ZrSnGe (No. 63) was studied in PET-MAD, harmonic, at constant volume, on a structure that the potential relaxed and DFT didn't, where its harmonic phonon heat capacity at 298 K calculated with a machine-learned potential equals 71.7 J/(mol K). In4AsSe (No. 164) was studied in r²SCAN+rVV10, harmonic, where its r2SCAN ratio of the top to the bottom of the first phonon gap (1 if gapless) equals 1, its vibrational zero-point energy at the r²SCAN level equals 17.4 meV/atom and its S_vib(298 K, r2SCAN) equals 282.0 J/(mol K). Within r²SCAN, quasi-harmonic to first order, at constant pressure, with the electrons' part, if any, yttrium gallium garnet (Y3Ga5O12) is found to have a heat capacity at constant pressure at room temperature (r2SCAN) of 384 J/(mol K). Within r2SCAN meta-GGA, NaLi2Ru6O12 (No. 174) is found to have an energy above hull (E_hull) of 46 meV/atom, a cohesive energy per atom of 4.93 eV atom⁻¹, a D(EF) of 0.32 per eV per atom, a bare linear specific-heat coefficient γb of 15.8 mJ/(mol K²) and a density of 6.57 g/cm³. amorphous Y37Si33Al30 oxynitride with 15% N was studied in r²SCAN+rVV10 (remark: a learned potential made the glass), where its vibrational entropy S_vib at room temperature equals 1.95 k_B per atom and its zero-point energy equals 85.5 meV/atom. RbK2(CO3)2 (R-3m) was studied in r2SCAN meta-GGA, where its energy above hull (E_hull) equals 29 meV/atom, its cohesive energy per atom equals 4.89 eV atom⁻¹, its D(EF) equals 0.51 per eV per atom, its bare linear specific-heat coefficient γb equals 13.3 mJ/(mol K²) and its density equals 2.47 g/cm³. Within r2SCAN meta-GGA, Zr4MoRu3 (No. 123) is found to have an energy above hull (E_hull) of 42 meV/atom, a cohesive energy per atom of 6.43 eV atom⁻¹, a D(EF) of 0.53 per eV per atom, a bare linear specific-heat coefficient γb of 9.92 mJ/(mol K²) and a density of 9.00 g/cm³. Within PET-OMat, harmonic, at constant volume, on a structure that the potential relaxed and DFT didn't, Ba3FeTiN4 (No. 15) is found to have a harmonic phonon heat capacity at 298 K calculated with a machine-learned potential of 187.2 J/(mol K). Ti2MoGa2 (No. 127) was studied in r2SCAN meta-GGA, where its energy above hull (E_hull) equals 61 meV/atom, its cohesive energy per atom equals 4.54 eV atom⁻¹, its D(EF) equals 0.62 per eV per atom, its bare linear specific-heat coefficient γb equals 7.30 mJ/(mol K²) and its density equals 7.02 g/cm³. V2TiWS8 (Pmm2) was studied in PBEsol+DMFT, where its Sommerfeld coefficient γ equals 36.25 mJ/(mol K²). Within DFT (PBEsol), Nb2Ru (I4/mmm) is found to have a lowest optical-branch frequency at the BZ center (negative for an imaginary mode) of 149.6 1/cm, an average linear thermal expansion coefficient at room temperature of 6.539 ppm/K, an average Grüneisen parameter at room temperature of 1.843, a constant-pressure heat capacity (Cp) at room temperature of 73.26 J/(mol K) and an entropy at 298.15 K of 99.84 J/(mol K). CrIrGa2 (No. 225) was studied in r2SCAN meta-GGA, where its energy above hull (E_hull) equals 34 meV/atom, its cohesive energy per atom equals 4.41 eV atom⁻¹, its D(EF) equals 0.43 per eV per atom, its bare linear specific-heat coefficient γb equals 4.04 mJ/(mol K²), its density equals 11.33 g/cm³ and its spin-orbit-corrected formation energy per atom equals -0.331 eV atom⁻¹.